First-principles data

TASK predicts that Mn3Pt12Sn [P4/mmm, No. 123] has a DOS within ~0.4 eV of EF of 0.609 states/eV per atom, a spin polarization P close to the Fermi level of 11.76 % and a largest local spin magnetic moment μ_spin of 4.245 μ_B. DFT (r2SCAN) predicts that ZnSnAsP [R3m] has an average on-site force constant of Zn of 96 N/m, an average on-site force constant of Sn of 177 N/m, an average on-site force constant of As of 146 N/m and an average on-site force constant of P of 159 N/m. DFT (r2SCAN) predicts that Hf3MoC4 [R-3m, No. 166] has a bulk modulus B0 of 271 GPa. r2SCAN+rVV10 predicts that t-ZrO2 (100)/Ca5P3O12F (11-20) has a work per unit area to separate the interface into two free surfaces of 1.15 J m⁻², a minimum interfacial distance of 2.13 Å and an interface dipole Δ of 0.671 eV. r2SCAN+U gives YCu3Pd4O12 [Im-3] a real part of the relative permittivity at 633 nm of 9.9 and a dielectric loss factor ε″ at 633 nm wavelength of 10. r2SCAN+D3(BJ) predicts that HfSn3SSe7 [P3m1] (+2.4% biaxial strain in the (0001) plane) has a minimum optical phonon frequency ω_min at the Γ point (imaginary modes negative) of 14.93 cm-1. PBEsol+DMFT gives YLuPdZnO6 [R3] a largest long-lived d-shell local moment in the paramagnetic state of 0.000 μ_B and a max. instantaneous d moment of 1.103 μ_B. DFT (r2SCAN) predicts that the (311) surface of Fe2Cd [Fd-3m] has a workfunction of 4.09 eV. DFT (r2SCAN) predicts that Mg2RuPt9 [P4/mmm, No. 123] has a magnitude of ms(Ru) with SOC of 1.78 μ_B. DFT (r2SCAN) predicts that Ni5PdP2 [Immm, No. 71] (remark: metallic, and in good metals electrons carry most of the heat) has a K/G of 3.05, a longitudinal acoustic velocity of 5.82 km s⁻¹, a transverse acoustic velocity of 2.78 km s⁻¹, an average sound velocity of 3.12 km s⁻¹, a Debye temperature (ΘD) of 410 K and a minimum lattice contribution to the thermal conductivity of 1.2 W/mK. r2SCAN+rVV10 predicts that CuMg2InSe4 [Cm] has an average net Bader charge per Cu atom of 0.43 e, an average net Bader charge per Mg atom of 1.64 e, an average net Bader charge per In atom of 1.13 e and an average net Bader charge per Se atom of -1.21 e. r2SCAN+rVV10 predicts that NaTl2US4 [P2/m] has an electron effective mass in a direction tilted 8 degrees from the perpendicular to the ab plane of 5.4 m₀, an electron effective mass along the b axis of 7.7 m₀ and an electron mass 8° off the a-axis of 18 m₀. r2SCAN shifted to the HSE06 gap predicts that ScPaGe2O8 [I-4m2, No. 119] has a photon energy at which the direct absorption coefficient reaches 1 μm⁻¹ of 5.14 eV, a computed E_onset − Eg of 0.03 eV, a photon energy at which the direct absorption coefficient reaches 10 μm⁻¹ of 5.22 eV, a coefficient of direct absorption for 589 nm light of 0.00 per μm and an ideal PCE at 0.5 μm absorber thickness (direct transitions only) of 0.0 %. HSE06 + SOC predicts that conduction-band electrons in CaBe2P2 [P-3m1, No. 164] has a Seebeck coefficient S at T = 900 K and doping concentration 1e+18 cm⁻³ of -715 μV K⁻¹, a Seebeck coefficient S at T = 900 K and doping concentration 1e+19 cm⁻³ of -519 μV K⁻¹, a Seebeck coefficient S at T = 900 K and doping concentration 1e+20 cm⁻³ of -321 μV K⁻¹ and a Seebeck coefficient S at T = 900 K and doping concentration 1e+21 cm⁻³ of -130 μV K⁻¹. r2SCAN+rVV10 predicts that neutral V_Ni (16-fold site) in MgNi3 [P-4m2, No. 115] (24-atom supercell) has a DOS within ~0.4 eV of EF of 0.976 states/eV per atom. HLE17 predicts that Sr3TiSnO7 [I4mm, No. 107] has a computed bandgap energy of 2.06 eV.